Calculated properties

formula & space group & system & method & remark & result \\
\hline
Zn$_{0.5}$Cd$_{0.5}$S$_{0.25}$Se$_{0.75}$/Zn$_{0.5}$Mg$_{0.5}$S$_{0.3125}$Se$_{0.6875}$ heterojunction, pseudomorphic on ZnSe$_{0.75}$Te$_{0.25}$(110) & - & - & HSE06 with spin–orbit coupling & - & barrier height for electrons going from Zn$_{0.5}$Cd$_{0.5}$S$_{0.25}$Se$_{0.75}$ to Zn$_{0.5}$Mg$_{0.5}$S$_{0.3125}$Se$_{0.6875}$ 0.604 eV; barrier height for holes going from Zn$_{0.5}$Cd$_{0.5}$S$_{0.25}$Se$_{0.75}$ to Zn$_{0.5}$Mg$_{0.5}$S$_{0.3125}$Se$_{0.6875}$ 0.462 eV; theoretical band gap E$_{g}$ of Zn$_{0.5}$Cd$_{0.5}$S$_{0.25}$Se$_{0.75}$ 1.903 eV; theoretical band gap E$_{g}$ of Zn$_{0.5}$Mg$_{0.5}$S$_{0.3125}$Se$_{0.6875}$ 2.969 eV \\
trigonal Mn1 O6 Si1 Sn1 & P312, no. 149 & - & r2SCAN+U & - & shear modulus of elasticity 142 GPa; E-modulus 357 GPa \\
rhombohedral Bi1 Ga1 O3 & R3c, no. 161 & - & DD-r2SCANH with spin-orbit coupling & - & minimum direct energy gap less the fundamental gap with the dielectric-dependent hybrid DD-r²SCANH 0.18 eV \\
trigonal As2 O6 Pb1 & P$\bar{3}$1m, no. 162 & (0001) surface plane & DFT-r2SCAN & may be polar & γ$_{surf}$ 1.8 J m⁻² \\
monoclinic Mg1 Se3 Zn2 & Cc, no. 9 & Se on the Zn site ($\mathrm{Se_{Zn}}$), 4a position with (x, y, z) = (0.0, 0.42, 0.0) & DFT-HSE06 & - & (-/2-) double acceptor level above the valence band 1.99 eV; (-/2-) double acceptor level below the conduction band 0.80 eV \\
monoclinic Pt1 Sn3 Sr2 & Cm, no. 8 & - & DFT-r2SCAN & - & interband part of Im ε(ω) at a photon energy of 0.5 eV 34; interband part of Im ε(ω) at a photon energy of 0.75 eV 31; interband part of Im ε(ω) at a photon energy of 1 eV 36; interband part of Im ε(ω) at a photon energy of 1.25 eV 26; interband part of Im ε(ω) at a photon energy of 1.5 eV 21; interband part of Im ε(ω) at a photon energy of 2 eV 23 \\
orthorhombic ordered In$_{0.25}$Ga$_{0.25}$Al$_{0.5}$N & Amm2, no. 38 & biaxially strained by -1.5% in the (001) plane & DFT-PBEsol & - & volume 12 Å³ per atom \\
cubic Ga17 Ru7 Zr6 & Fm$\bar{3}$m, no. 225 & - & DFT-r2SCAN & - & net magnetic moment μ 0.0 μB/atom \\
monoclinic Eu1 O7 Si2 Th1 & C2, no. 5 & - & DFT-r2SCAN & - & net magnetic moment μ 0.6 μB/atom \\
rhombohedral Na1 S4 Zr2 & R$\bar{3}$m, no. 166 & - & DFT-r2SCAN & - & net magnetic moment μ 0.0 μB/atom \\
hexagonal C1 P1 Zr2 & P6$_{3}$/mmc, no. 194 & - & DFT-r2SCAN & - & real dielectric function ε$_{1}$(633 nm) 9.1; imaginary part of the dielectric constant at a wavelength of 633 nm 14 \\
orthorhombic Au1 N1 Y3 & Cmcm, no. 63 & - & DFT-r2SCAN & - & main component V$_{zz}$ of the EFG tensor at N -0.55 ×10²¹ V/m²; electric field gradient asymmetry η at the nitrogen nucleus 0.43; N NQCC (absolute value) 0.274 MHz; highest pure quadrupole resonance frequency of nitrogen 0.235 MHz \\
Rb2InWF6 & Fm-3m & - & r2SCAN+U shifted to the HSE06 gap & - & n(0) 1.72; clamped-ion dielectric permittivity ε(∞) 2.95; refractive index n (λ = 589 nm) 1.80; Abbe value 11; lowest photon energy with direct absorption coefficient α$_{dir}$ ≥ 1 μm⁻¹ 3.20 eV; theoretical excess of the optical onset over the energy gap 0.06 eV \\
orthorhombic H4 Mg1 Ni4 Pr1 & Pmn2$_{1}$, no. 31 & - & DFT-r2SCAN & 4f levels left out & theoretical band gap 0.0 eV \\
tetragonal B2 C1 Nd1 Ni2 & I4/mmm, no. 139 & - & DFT-r2SCAN & - & shear modulus of elasticity 78.2 GPa; E-modulus 205 GPa; Poisson's ratio 0.31; mass density 7.25 g cm⁻³; bulk modulus (K) 184 GPa; A^U 0.38 \\
monoclinic Ba3 P3 Sn1 & P2$_{1}$/c, no. 14 & H interstitial ($\mathrm{H_{i}}$) & DFT-HSE06 & - & (+/-) transition level above the valence band 0.66 eV; (+/-) transition level below the conduction band 0.72 eV \\
C38H30N2O2 & P-1 & - & DFT-HSE06 & - & theoretical E$_{g}$^dir 2.94 eV; theoretical fundamental gap including spin–orbit effects 2.91 eV \\
cubic Ba3 Bi1 I3 & Pm$\bar{3}$m, no. 221 & - & r2SCAN+rVV10 & - & volume 49 Å³ per atom \\
amorphous silicon strontium zirconium aluminum oxide (Sr/(Si+Sr+Zr+Al) = 0.22, Zr/(Si+Sr+Zr+Al) = 0.15, Al/(Si+Sr+Zr+Al) = 0.06) & - & - & r2SCAN+rVV10 & a learned potential made the glass; this method failed its lab check; its conductivities tend to be low & 100 K thermal conductivity by the Allen-Feldman (AF) method 0.379 W/m-K; 150 K thermal conductivity by the Allen-Feldman (AF) method 0.498 W/m-K; 200 K thermal conductivity by the Allen-Feldman (AF) method 0.578 W/m-K; 250 K thermal conductivity by the Allen-Feldman (AF) method 0.636 W/m-K; 400 K thermal conductivity by the Allen-Feldman (AF) method 0.739 W/m-K; 500 K thermal conductivity by the Allen-Feldman (AF) method 0.776 W/m-K \\
tetragonal Mn1 O4 Sn1 Zn1 & P4$_{1}$22, no. 91 & temperature: 300 & Boltzmann equation in PET-OMat, on a structure that the potential relaxed and DFT didn't & without scattering by spins & average κ$_{L}$ at 300 K (MLIP, BTE) 4.29 W/m-K; κ$_{ph}$ at 300 K along the most thermally conductive direction, from the BTE using a machine learning potential (MLP) 4.97 W/m-K; min. principal κ$_{L}$ (300 K, BTE, MLIP) 3.95 W/m-K; ratio of maximum to minimum directional lattice thermal conductivity at 300 K from the Boltzmann transport equation with a machine learning interatomic potential 1.26; direction-averaged LTC in the isotopically pure limit at 300 K (MLP-based phonon BTE) 4.31 W/m-K; phonon thermal conductivity along a at 300 K from the BTE with MLIP force constants 3.95 W/m-K \\
monoclinic indium monoselenide & C2/m, no. 12 & carriers: electrons, per-atom: 0.05 & DFT-r2SCAN & - & SC transition temperature (r2SCAN, electron-doped, 0.05 e⁻/atom) 1.3 K; superconducting T$_{c}$ from an anisotropic r2SCAN calculation with 0.05 extra electrons/atom 1.5 K; r2SCAN λ$_{ep}$ at 0.05 e⁻/atom doping 0.57; logarithmic moment ω$_{log}$ of the r2SCAN Eliashberg spectral function at a doping level of 0.05 e⁻/atom 6.7 meV \\
YMnRuC2 & I-4m2 & - & DFT-r2SCAN & - & shear modulus of elasticity 51.7 GPa; E-modulus 140 GPa; Poisson's ratio 0.35; mass density 7.00 g cm⁻³; bulk modulus (K) 155 GPa; A^U 5.0 \\
cubic Pd3 Te4 & Fd$\bar{3}$m, no. 227 & - & r2SCAN+rVV10 & - & D(E$_{F}$) with spin-orbit interaction 0.61 per eV per atom \\
CdI2-type silicon disulfide & - & biaxially strained by +1.5% in the (0001) plane & BEEF-vdW & - & softest optical mode frequency at q = 0 (negative if unstable) 223.1 cm⁻¹ \\
orthorhombic Mg1 O5 Sn2 & Cmcm, no. 63 & - & DFT-r2SCAN & - & shear modulus of elasticity 66.8 GPa; E-modulus 175 GPa; Poisson's ratio 0.31; mass density 5.46 g cm⁻³; bulk modulus (K) 152 GPa; A^U 0.56 \\
SrPtCuSb$_{2}$ & P4/nmm, no. 129 & randomly substituted solid solution & DFT-r2SCAN & The cell didn't keep the structure that is given, since the atoms of one kind of site moved 0.24 Å together, so its values are those of a distorted form & volume 23 Å³ per atom \\
cubic CdTe(110) with a hexagonal Zr(10$\bar{1}$0) overlayer & - & - & r2SCAN+rVV10 & - & shortest interfacial contact distance 2.76 Å; interfacial dipole -0.37 eV \\
monoclinic Al1 Au6 Sn1 & C2/m, no. 12 & - & DFT-r2SCAN & - & first-neighbor distance r(Au–Al) 2.60 Å; first-neighbor distance r(Au–Sn) 2.95 Å \\
triclinic C$_{18}$H$_{10}$ClN$_{3}$O$_{3}$ & P$\bar{1}$, no. 2 & - & r2SCAN+rVV10 & - & first-neighbor distance r(H–N) 1.03 Å; first-neighbor distance r(C–H) 1.08 Å; first-neighbor distance r(C–N) 1.15 Å; first-neighbor distance r(C–O) 1.22 Å; d$_{NN}$(C–C) 1.38 Å; first-neighbor distance r(C–Cl) 1.74 Å \\
monoclinic Ge1 S3 Sr2 & C2/c, no. 15 & - & WC & - & volume 25 Å³ per atom \\
orthorhombic Ni1 O5 Ti2 & Cmcm, no. 63 & temp. 300 K & r2SCAN+U & - & median mean free path of heat carriers 57 nm; median velocity of the phonons responsible for heat conduction 3.8 km/s; median τ of heat-carrying phonons 12 ps \\
cubic C1 Co2 Nb4 & Fd$\bar{3}$m, no. 227 & - & DFT-r2SCAN & - & shear modulus of elasticity 100 GPa; E-modulus 261 GPa; Poisson's ratio 0.30; mass density 8.36 g cm⁻³; bulk modulus (K) 216 GPa; A^U 0.00 \\